First-principles data

ScSb4Te2 in R-3m by r2SCAN+D4 → unit cell volume (hexagonal axes, 21 atoms) 643.6 Å³
Li₂MnCl₄ in #65 by PET-OMat-S (machine-learned potential) → unit cell volume 284.1 Å³, number of atoms in the cell 14
FeReO₅ in #85 by r2SCAN+U → unit cell volume (Z = 2) 185.4 Å³, volume per atom 13.24 Å³
ZnO in #131 by LDA → unit cell volume 45.82 Å³, number of atoms in the cell 4, volume per atom 11.46 Å³
Hf₂SnSiO₈ in #119 by PBEsol → unit cell volume 287.0 Å³, number of formula units Z 2
NbMnCoGa in #216 by SevenNet-l3i5 (machine-learned potential) → unit cell volume (Z = 4) 215.1 Å³, volume per atom 13.44 Å³
PH₄Br in #129 by HSE06+D3 → unit cell volume 157.0 Å³, number of formula units Z 2
MnCoAsF in #129 by r2SCAN+rVV10 → unit cell volume 976.3 Å³, number of formula units Z 18, volume per atom 13.56 Å³
CsAgTiF₆ in #149 by r²SCAN → unit cell volume (9 atoms) 185.7 Å³
Fe2Pd2NiPt5 in P1 by r²SCAN → unit cell volume 143.2 Å³, number of atoms in the cell 10, volume per atom 14.32 Å³
La₂Pd₆Si in #164 by r²SCAN → unit cell volume 168.4 Å³, number of formula units Z 1
MoSSe in #186 by PBE+D3(BJ) → unit cell volume 110.5 Å³, number of formula units Z 2
HfVO4 in Cmmm by BLYP → unit cell volume (12 atoms) 141.0 Å³
Ga₂TiO₄Se in #14 by r2SCAN+U+rVV10 → unit cell volume 854.4 Å³, number of atoms in the cell 64, volume per atom 13.35 Å³
ScPo in #194 by r2SCAN+rVV10 → unit cell volume (Z = 2) 111.0 Å³, volume per atom 27.76 Å³
2H-CaGe₂ by PET-MAD-S 1.6 (machine-learned potential) → unit cell volume (Z = 2) 141.1 Å³